Simulation summary

| Compound | Symmetry | experiment | Functional | G [GPa] | Young's modulus (Y) [GPa] | Poisson's ratio | Volumetric mass density [g cm⁻³] | Bulk modulus B [GPa] | Universal anisotropy index A^U |
|---|---|---|---|---|---|---|---|---|---|
| SnTl$_4$Te$_3$ | I4/mcm, #140 | density 8.53 g/cm³ (tetragonal, directly measured) | r²SCAN+rVV10 | 18.2 | 46.3 | 0.27 | 8.63 | 33.6 | 0.12 |
| GaNb$_3$C | Cmcm, #63 | - | r²SCAN | 98.6 | 256 | 0.30 | 8.05 | 207 | 1.1 |
| PdFeHf$_2$ | P4/mmm, #123 | - | r²SCAN | 54.8 | 147 | 0.34 | 12.7 | 153 | 0.10 |
| PtU$_2$C$_2$ | I4/mmm, #139 | - | r²SCAN | 69.4 | 182 | 0.31 | 14.5 | 157 | 0.58 |